First-principles data

formula	space group	system	functional	remark	result
ZrMnCoGe	#216	-	GGA-PBEsol	-	lowest zone-center optical phonon frequency (negative if imaginary) 198.2 cm⁻¹
beta-Si₃N₄	-	pair made of Ti replacing Si and Mg replacing Si	HSE	some electrons of Mg_Si–Ti_Si(-3) may be the host's own	Eb (n-type limit, EF = Ec, > 0 is attractive) -1.58 eV
ordered RuCuZn₁.₅Cd₀.₅	#69	+1% equibiaxial strain in (001)	GGA-PBEsol	-	calculated band gap Eg 0.00 eV
MnPb	#198	-	r²SCAN	-	lowest zone-center optical phonon frequency (negative if imaginary) 20.11 cm⁻¹